Compound	Space group	Method	Unit cell volume (hexagonal axes, 30 atoms) [Å³]
Ta2Nb3N5	R-3m	PET-MAD-S 1.6 (machine-learned potential)	324.0